{"compound": "KCuZrTe2Se", "space_group": "No. 63", "method": "r2SCAN+rVV10", "intraband plasma frequency [eV]": 0.33, "Fermi-surface rms average of vF [×10⁵ m/s]": 2.80, "minimum plasma frequency [eV]": 0.12, "largest principal plasma frequency [eV]": 0.54, "resistivity–mean free path product along the best axis [×10⁻¹⁶ Ω m²]": 571}
{"compound": "CuIrAsO6", "space_group": "P-31c", "method": "r²SCAN", "mass density [g/cc]": 7.67}
{"compound": "BiScO4", "space_group": "No. 65", "method": "r²SCAN", "centre wavenumber of the strongest Raman band [1/cm]": 690, "percentage share of the strongest Raman line in the spectrum's area": 81, "scattering efficiency of the strongest Raman line [×10⁻⁹ per cm per sr]": 4900, "combined scattering efficiency of all Raman-active modes [×10⁻⁹ per cm per sr]": 6000, "average electronic permittivity εel": 5.39}
{"compound": "Na2SnGe2O6(OH)2", "space_group": "No. 2", "system": "electrons", "method": "HSE06 + spin-orbit coupling", "Seebeck coefficient S at T = 300 K and doping concentration 1e+18 cm⁻³ [μV K⁻¹]": -380, "Seebeck coefficient S at T = 300 K and doping concentration 1e+19 cm⁻³ [μV K⁻¹]": -192, "Seebeck coefficient S at T = 300 K and doping concentration 1e+20 cm⁻³ [μV K⁻¹]": -58}
{"compound": "CaRhAl11", "space_group": "C2/m", "method": "r²SCAN", "4d orbital population per Rh atom (occupied states)": 8.5, "barycentre of the filled part of the Rh 4d band referenced to the Fermi energy [eV]": -3.58, "3p orbital population per Al atom (occupied states)": 2.2, "barycentre of the filled part of the Al 3p band referenced to the Fermi energy [eV]": -4.30}
{"compound": "Tl3MoF6", "space_group": "No. 166", "method": "r2SCAN+U", "size of the spin moment per molybdenum atom with spin-orbit interaction included [Bohr magnetons]": 1.75, "total spin magnetic moment with spin-orbit coupling [μB per formula unit]": 3.00}
{"compound": "hexagonal lithium zinc antimonide", "method": "r²SCAN", "remark": "signs depend on the cell's orientation", "r33^el [pm/V]": 7.05, "r13^el [pm/V]": -0.87, "r51^el [pm/V]": -0.80}
{"compound": "CaPd2Sb", "space_group": "No. 166", "method": "r²SCAN", "density of electronic states at εF [per eV per atom]": 0.44}
{"compound": "La2MgNi4Si3", "space_group": "No. 115", "method": "r²SCAN", "bulk modulus B [GPa]": 115}
{"compound": "BaCaMgGa", "space_group": "No. 216", "method": "r²SCAN", "density of electronic states at εF [per eV per atom]": 0.78}
{"compound": "(110)-oriented rock-salt sodium bromide surface", "space_group": "No. 225", "system": "terminated by half a layer of NaBr over NaBr", "method": "r2SCAN+rVV10", "average surface stress (fxx + fyy)/2 (positive in tension) [N/m]": 0.2}
{"compound": "Hf3SnO2", "space_group": "No. 12", "method": "r²SCAN", "volume [Å^3/atom]": 15.8}
{"compound": "ScIr2Ga4", "space_group": "R-3m", "system": "Sn substituting for Ga (10-fold site), 1 in 16", "method": "mBEEF", "remark": "doubtful: it includes the strain energy of another functional's geometry", "ΔE_sub [eV]": 0.59}
{"compound": "CrTiVSe4", "space_group": "No. 8", "method": "r²SCAN", "square root of the a-axis mean-square displacement of Cr at 298 K [Å]": 0.082, "RMS atomic displacement (Cr, b axis, 298 K) [Å]": 0.076, "root-mean-square displacement of chromium along the c axis at 298 K [Å]": 0.079, "square root of the a-axis mean-square displacement of Ti at 298 K [Å]": 0.081, "RMS atomic displacement (Ti, b axis, 298 K) [Å]": 0.101, "root-mean-square displacement of titanium along the c axis at 298 K [Å]": 0.083}
{"compound": "RbLiZrS3", "space_group": "No. 11", "method": "r²SCAN", "average Bader charge of Rb [e]": 0.84, "average Bader charge of Li [e]": 0.86, "average Bader charge of Zr [e]": 2.22, "average Bader charge of S [e]": -1.31}
{"compound": "(NH4)2TiF5", "space_group": "No. 62", "method": "r2SCAN+U+rVV10", "electron effective mass m* [m_e]": 25.00}
{"compound": "UPtGa", "space_group": "No. 189", "method": "r²SCAN", "partial DOS of U 6d states at EF per eV and U atom": 0.29, "partial DOS of U 5f states at EF per eV and U atom": 1.14, "partial DOS of Pt 5d states at EF per eV and Pt atom": 0.097, "partial DOS of Ga 4s states at EF per eV and Ga atom": 0.014, "partial DOS of Ga 4p states at EF per eV and Ga atom": 0.17}
{"compound": "OsSbTe", "space_group": "No. 14", "method": "r2SCAN + spin-orbit coupling", "remark": "The undoped crystal's own electrons and holes change the coefficient by 10 μV/K or more up to 10¹⁹ per cm³ at 900 K, and the second set's often at heavier doping and lower temperature too. Those values hang on the gap, and on giving electrons and holes the same relaxation time. r2SCAN usually makes a gap too narrow. HSE06 gives these bands a gap of 1.34 eV", "intrinsic S at 600 K [μV K⁻¹]": 67, "intrinsic S at 900 K [μV K⁻¹]": 48}
{"compound": "CaAu2In4", "space_group": "No. 65", "method": "r²SCAN", "average QTAIM atomic volume of Ca [Å³]": 15.7, "average QTAIM atomic volume of Au [Å³]": 29.8, "average QTAIM atomic volume of In [Å³]": 23.5}
{"compound": "C12H9Cl4N2O2", "space_group": "No. 2", "method": "r2SCAN+rVV10", "electron effective mass m* [m_e]": 10.00}
{"compound": "zinc-blende Ge0.5Si0.5", "method": "HSE06+D3", "net spin moment [Bohr magnetons per atom]": 0.00}
{"compound": "In2AlSb3", "space_group": "No. 119", "system": "Sb(Al) center, Δμ at the growth limit of lowest defect ΔHf", "method": "r2SCAN+rVV10 with HSE06 band edges", "E_f(q = +2, EF = E_VBM) [eV]": 0.62, "E_f(q = +1, EF = E_VBM) [eV]": 0.78, "E_f(q = 0, EF = E_VBM) [eV]": 1.33, "E_f(q = -1, EF = E_VBM) [eV]": 2.50, "E_f(q = -2, EF = E_VBM) [eV]": 3.79, "E_f(q = -3, EF = E_VBM) [eV]": 5.13}
{"compound": "NiSnO3", "space_group": "R-3", "method": "r2SCAN+U", "calculated band gap Eg [eV]": 2.43}
{"compound": "MnFe4Pt3Pd4", "space_group": "No. 47", "system": "applied [100]–[010] shear of +3%", "method": "PBEsol", "remark": "not the ground state", "net spin moment [Bohr magnetons per atom]": 1.51}
{"compound": "NbTeS4", "space_group": "No. 12", "method": "r2SCAN+D3(BJ)", "heat of formation [eV/atom]": -0.56}
{"compound": "Ca5SnS6", "space_group": "No. 12", "method": "r²SCAN", "square root of the a-axis mean-square displacement of S at 298 K [Å]": 0.093, "RMS atomic displacement (S, b axis, 298 K) [Å]": 0.094, "root-mean-square displacement of sulfur along the c axis at 298 K [Å]": 0.094}
{"compound": "LuPd2Ag2", "space_group": "No. 65", "system": "spin-orbit: if heavy", "method": "the Boltzmann equation for a metal (r2SCAN, scaled by Ziman's formula, with PBEsol's spin-orbit correction)", "electrical resistivity due to phonon scattering at 77 K in the Ziman approximation, using r2SCAN with any correction for spin-orbit interaction [micro-ohm cm]": 1.31}
{"compound": "Na6MgO4", "space_group": "P63mc", "method": "r2SCAN+rVV10", "shear modulus [GPa]": 32, "Young's modulus [GPa]": 82}
{"compound": "MgPt5As", "space_group": "No. 123", "method": "r²SCAN", "single-crystal elastic constant C11 [GPa]": 290, "single-crystal elastic constant C12 [GPa]": 179, "single-crystal elastic constant C13 [GPa]": 151, "single-crystal elastic constant C33 [GPa]": 284, "single-crystal elastic constant C44 [GPa]": 79.6, "single-crystal elastic constant C66 [GPa]": 114}
{"compound": "Ti3SnC2 MAX phase", "space_group": "No. 194", "method": "PBEsol + spin-orbit coupling", "ħω_p [eV]": 3.9, "rms Fermi velocity [×10⁶ m/s]": 0.46, "spin-summed density of states at the Fermi energy [per eV per atom]": 0.35, "λ": 0.21, "transport e-ph coupling strength (λtr)": 0.24, "phonon energy at 50% of the integrated transport EPC strength λtr [meV]": 33}
{"compound": "monocalcium aluminate (CaAl2O4)", "space_group": "No. 4", "method": "r²SCAN", "remark": "signs depend on the cell's orientation", "e34 component of the piezoelectric stress tensor [C/m2]": 0.03, "e36 component of the piezoelectric stress tensor [C/m2]": -0.11}
{"compound": "ordered In0.75Al0.25Bi", "space_group": "No. 111", "method": "G0W0@HSE06 with spin-orbit coupling", "G0W0 class margin [eV]": 0.09}